Calculated properties

tetragonal Ba₂CuO₃ in P4₂/mmc by r2SCAN+U with independent particles and r2SCAN+U's gap, at long wavelengths -> zero-frequency birefringence at the independent-particle level 0.116, independent-particle refractive index in the long-wavelength limit 2.37